At the r²SCAN level, silver copper selenide (AgCuSe) (Cmcm, #63) shows a ratio of bulk to shear moduli (K/G) of 2.96, a longitudinal speed of sound of 3.04 km/s, a transverse wave speed c_T of 1.47 km/s, an average sound velocity of 1.65 km/s, a Debye temperature θ_D of 181 K and a minimum lattice thermal conductivity κ_min of 0.45 W/m·K.

According to r2SCAN+rVV10, SrBi2O4 (strontium bismuth oxide) (C2/m, #12) (temp. 300 K) has a cubic anharmonic force as a percentage of the harmonic force at classical thermal displacements of 16, a percentage share of four-phonon interactions in the scattering of heat-conducting phonons of 9 and a tunnelling contribution as a percentage of thermal conductivity of 13.

According to r2SCAN with spin–orbit coupling, CaAuSb (calcium gold antimonide) (P6_3/mmc, #194) (remark: The undoped crystal's own electrons and holes change the coefficient by 10 μV/K or more up to 10²⁰ per cm³ at 300 K, up to 10²⁰ at 600 K and up to 10²⁰ at 900 K, and the second set's often at heavier doping and lower temperature too. Those values, of which some even have their sign reversed, hang on the overlap, and on giving electrons and holes the same relaxation time. r2SCAN can close a real gap) has an intrinsic S_aa(300 K) of 29 μV/K, an intrinsic S_aa(600 K) of 5 μV/K, an intrinsic S_aa(900 K) of -11 μV/K and an undoped c-axis Seebeck coefficient at 300 K of 20 μV/K.

According to r²SCAN, electron self-trapping in WZnO3F2 (Cmcm, #63) has a stabilisation energy of the self-trapped state of 0.40 eV, a trap level below the conduction band edge of 1.21 eV, an energy cost of the lattice distortion of 0.81 eV and a hopping activation energy E_a of 0.04 eV.

According to the Boltzmann equation for a metal (r2SCAN, scaled by Ziman's formula, with PBEsol's spin-orbit correction), InZr4Te8 (indium zirconium telluride) (P-3m1, #164) (spin-orbit: if heavy) has an electrical resistivity due to phonon scattering at 77 K in the Ziman approximation, using r2SCAN with any correction for spin-orbit interaction of 28.24 μΩ·cm.

At the r2SCAN+rVV10 shifted to the HSE06 gap level, C11H14OS (P-1, #2) shows a direct absorption onset at α = 1 μm⁻¹ of 4.24 eV, a calculated absorption onset energy minus bandgap of 0.10 eV, a direct absorption onset at α = 10 μm⁻¹ of 4.52 eV, a coefficient of direct absorption for 589 nm light of 0.00 per μm and a limiting efficiency of a 0.5-micrometre-thick solar cell based on the direct absorption spectrum of 0.0 %.

According to r²SCAN, Hf3NiC (hafnium nickel carbide) (Cmcm, #63) has an atomic volume of 16.0 Å³/atom.

At the GGA-PBEsol level, Ca4ZnO5 (calcium zinc oxide) (I4, #79) shows a single-crystal elastic constant C33 of 183.3 GPa, a single-crystal elastic constant C44 of 70.93 GPa, a Poisson's ratio (Hill) of 0.257, a polycrystalline longitudinal sound velocity of 7.176 km/s, a polycrystalline shear wave velocity of 4.106 km/s and a Debye temperature derived from elastic moduli of 580.3 K.

At the r²SCAN level, Y2Mg17 intermetallic (R-3m, #166) (remark: metallic, and in good metals electrons carry most of the heat) shows a ratio of bulk to shear moduli (K/G) of 1.32, a longitudinal speed of sound of 6.19 km/s, a transverse wave speed c_T of 3.80 km/s, an average sound velocity of 4.19 km/s, a Debye temperature θ_D of 433 K and a minimum lattice thermal conductivity κ_min of 0.92 W/m·K.

According to r²SCAN, LiTlMgF6 (lithium thallium magnesium fluoride) (P4_2nm, #102) has a conduction-band effective mass of 0.76 m_e.

According to AM05, Fe3CoPtNi (P4mm) has a ΔE_f of -0.04 eV atom⁻¹.

At the HSE level, the GaSb(110)/InGaSb2(100) [zincblende (110)] heterojunction (remark: not checked against measurements) shows a valence band discontinuity ΔE_v (positive if higher in GaSb) of -0.12 eV and a conduction band discontinuity ΔE_c (positive if higher in GaSb) of 0.42 eV.